Calculated properties

At the r2SCAN level, tetragonal La2Ir4AlSn3 (space group P-4m2) (remark: metallic, and in good metals electrons carry most of the heat) shows a ratio of bulk to shear moduli (K/G) of 4.46, a vl of 4.00 km s⁻¹, a transverse acoustic velocity of 1.66 km s⁻¹, a Debye-averaged speed of sound of 1.88 km s⁻¹, a Debye temperature of 202 K and a minimum lattice thermal conductivity κ_min of 0.53 W/(m K).

At the r²SCAN+rVV10 level, monoclinic C4H10Cl4O2W (space group Cc) shows a ratio of bulk to shear moduli (K/G) of 2.18, a vl of 2.69 km s⁻¹, a transverse acoustic velocity of 1.43 km s⁻¹, a Debye-averaged speed of sound of 1.60 km s⁻¹, a Debye temperature of 206 K and a minimum lattice thermal conductivity κ_min of 0.58 W/(m K).

At the r²SCAN+U level, monoclinic LaCoF7 (space group P2_1/c) shows a ratio of bulk to shear moduli (K/G) of 1.82, a vl of 4.16 km s⁻¹, a transverse acoustic velocity of 2.34 km s⁻¹, a Debye-averaged speed of sound of 2.60 km s⁻¹, a Debye temperature of 320 K and a minimum lattice thermal conductivity κ_min of 0.84 W/(m K).

At the r2SCAN level, monoclinic Ti4Ta4W3 (space group C2/m) (remark: metallic, and in good metals electrons carry most of the heat) shows a ratio of bulk to shear moduli (K/G) of 2.65, a vl of 4.63 km s⁻¹, a transverse acoustic velocity of 2.32 km s⁻¹, a Debye-averaged speed of sound of 2.61 km s⁻¹, a Debye temperature of 302 K and a minimum lattice thermal conductivity κ_min of 0.78 W/(m K).

At the r2SCAN level, Ba3Sr2In2 (space group R-3m) (remark: metallic, and in good metals electrons carry most of the heat) shows a ratio of bulk to shear moduli (K/G) of 1.93, a vl of 2.67 km s⁻¹, a transverse acoustic velocity of 1.48 km s⁻¹, a Debye-averaged speed of sound of 1.64 km s⁻¹, a Debye temperature of 140 K and a minimum lattice thermal conductivity κ_min of 0.25 W/(m K).

According to r2SCAN, InAl7N8 (space group Cm) has a ratio of bulk to shear moduli (K/G) of 1.70, a vl of 9.51 km s⁻¹, a transverse acoustic velocity of 5.46 km s⁻¹, a Debye-averaged speed of sound of 6.06 km s⁻¹, a Debye temperature of 812 K and a minimum lattice thermal conductivity κ_min of 2.3 W/(m K).

As measured, YbB12 (Fm-3m) has a Debye temperature of 1187 K. At the r2SCAN level, YbB12 (space group Fm-3m) shows a ratio of bulk to shear moduli (K/G) of 1.05, a vl of 10.0 km s⁻¹, a transverse acoustic velocity of 6.51 km s⁻¹, a Debye-averaged speed of sound of 7.14 km s⁻¹, a Debye temperature of 1063 K and a minimum lattice thermal conductivity κ_min of 3.2 W/(m K).

At the r2SCAN level, cubic La4CuGa12 (space group Im-3m) (remark: metallic, and in good metals electrons carry most of the heat) shows a ratio of bulk to shear moduli (K/G) of 1.64, a vl of 4.34 km s⁻¹, a transverse acoustic velocity of 2.52 km s⁻¹, a Debye-averaged speed of sound of 2.80 km s⁻¹, a Debye temperature of 303 K and a minimum lattice thermal conductivity κ_min of 0.69 W/(m K).

At the r2SCAN level, orthorhombic TbPtGe (space group Pnma) (remark: metallic, and in good metals electrons carry most of the heat) shows a ratio of bulk to shear moduli (K/G) of 2.20, a vl of 4.17 km s⁻¹, a transverse acoustic velocity of 2.22 km s⁻¹, a Debye-averaged speed of sound of 2.48 km s⁻¹, a Debye temperature of 275 K and a minimum lattice thermal conductivity κ_min of 0.66 W/(m K).

According to r2SCAN, SrY3Ag4 (space group P4/mmm) (remark: metallic, and in good metals electrons carry most of the heat) has a ratio of bulk to shear moduli (K/G) of 2.41, a vl of 3.76 km s⁻¹, a transverse acoustic velocity of 1.94 km s⁻¹, a Debye-averaged speed of sound of 2.17 km s⁻¹, a Debye temperature of 221 K and a minimum lattice thermal conductivity κ_min of 0.50 W/(m K).

According to r2SCAN, LiZnPO4 (space group R3) has a ratio of bulk to shear moduli (K/G) of 2.71, a vl of 6.16 km s⁻¹, a transverse acoustic velocity of 3.07 km s⁻¹, a Debye-averaged speed of sound of 3.44 km s⁻¹, a Debye temperature of 452 K and a minimum lattice thermal conductivity κ_min of 1.3 W/(m K).

According to r2SCAN, Cr4TiSe8 (space group P-3m1) (remark: metallic, and in good metals electrons carry most of the heat) has a ratio of bulk to shear moduli (K/G) of 1.39, a vl of 4.20 km s⁻¹, a transverse acoustic velocity of 2.55 km s⁻¹, a Debye-averaged speed of sound of 2.82 km s⁻¹, a Debye temperature of 305 K and a minimum lattice thermal conductivity κ_min of 0.68 W/(m K).

At the r²SCAN+U level, Fe8O9 (space group P-1) shows a ratio of bulk to shear moduli (K/G) of 2.31, a vl of 6.72 km s⁻¹, a transverse acoustic velocity of 3.52 km s⁻¹, a Debye-averaged speed of sound of 3.94 km s⁻¹, a Debye temperature of 535 K and a minimum lattice thermal conductivity κ_min of 1.6 W/(m K).

At the r²SCAN+rVV10 level, rhombohedral HfZr3S8 (space group R-3m) shows a ratio of bulk to shear moduli (K/G) of 1.84, a vl of 3.86 km s⁻¹, a transverse acoustic velocity of 2.16 km s⁻¹, a Debye-averaged speed of sound of 2.41 km s⁻¹, a Debye temperature of 251 K and a minimum lattice thermal conductivity κ_min of 0.56 W/(m K).

According to r2SCAN, tetragonal NbV2Ga4 (space group I4/mmm) (remark: metallic, and in good metals electrons carry most of the heat) has a ratio of bulk to shear moduli (K/G) of 1.44, a vl of 5.95 km s⁻¹, a transverse acoustic velocity of 3.57 km s⁻¹, a Debye-averaged speed of sound of 3.95 km s⁻¹, a Debye temperature of 477 K and a minimum lattice thermal conductivity κ_min of 1.2 W/(m K).

According to r2SCAN, SrLaNi2Sn4 (space group Amm2) (remark: metallic, and in good metals electrons carry most of the heat) has a ratio of bulk to shear moduli (K/G) of 1.98, a vl of 4.14 km s⁻¹, a transverse acoustic velocity of 2.27 km s⁻¹, a Debye-averaged speed of sound of 2.53 km s⁻¹, a Debye temperature of 262 K and a minimum lattice thermal conductivity κ_min of 0.58 W/(m K).